AuCoF₆ [P1̄] by r2SCAN+U+rVV10 -> in-plane electron effective mass 2.0 m0, electron effective mass mn* (density of states) 3.5 m0, CB effective density of states at 300 K 1.6e+20 cm^-3, energy of the next same-spin conduction band above the lowest conduction band 0.35 eV, effective hole mass 3.4 m0, intralayer hole effective mass 27 m0
InICl₂ [C2/m] by r2SCAN+rVV10 -> in-plane electron effective mass 1.3 m0, electron effective mass mn* (density of states) 1.9 m0, CB effective density of states at 300 K 6.4e+19 cm^-3, energy separation between the two lowest conduction bands 0.26 eV, effective hole mass 1.9 m0, intralayer hole effective mass 2.3 m0
Rh₂BaF₁₂ [P1̄] by r2SCAN+rVV10 -> in-plane electron effective mass 14 m0, electron effective mass mn* (density of states) 15 m0, CB effective density of states at 300 K 1.5e+21 cm^-3, energy of the next same-spin conduction band above the lowest conduction band 0.01 eV, effective hole mass 28 m0, intralayer hole effective mass 18 m0
Y(SeH)Se [Pmn21] by r2SCAN+rVV10 -> in-plane electron effective mass 0.71 m0, electron effective mass mn* (density of states) 1.8 m0, CB effective density of states at 300 K 6e+19 cm^-3, energy separation between the two lowest conduction bands 0.00 eV, effective hole mass 0.92 m0, intralayer hole effective mass 1.3 m0
SnPaI₆ [C2/m] by r2SCAN+rVV10 -> in-plane electron effective mass 2.7 m0, electron effective mass mn* (density of states) 6.8 m0, CB effective density of states at 300 K 4.4e+20 cm^-3, energy of the next same-spin conduction band above the lowest conduction band 0.06 eV, valence-band density-of-states effective mass 21 m0, valence band effective density of states Nv at 300 K 2.4e+21 cm^-3
rhodium tetrafluoride (RhF₄) [P2₁/c] by r2SCAN+rVV10 -> in-plane electron effective mass 6.0 m0, electron effective mass mn* (density of states) 8.3 m0, CB effective density of states at 300 K 6e+20 cm^-3, energy of the next same-spin conduction band above the lowest conduction band 0.13 eV, effective hole mass 15 m0, intralayer hole effective mass 10 m0
Bi₂AsS₂ [C2/m] by r2SCAN+rVV10 -> in-plane electron effective mass 1.0 m0, electron effective mass mn* (density of states) 0.64 m0, CB effective density of states at 300 K 1.3e+19 cm^-3, energy separation between the two lowest conduction bands 0.09 eV, effective hole mass 0.30 m0, intralayer hole effective mass 0.43 m0
Sc₂OCl₃ [C2/m] by r2SCAN+rVV10 -> in-plane electron effective mass 10 m0, electron effective mass mn* (density of states) 14 m0, CB effective density of states at 300 K 1.3e+21 cm^-3, energy separation between the two lowest conduction bands 0.01 eV, effective hole mass 13 m0, intralayer hole effective mass 12 m0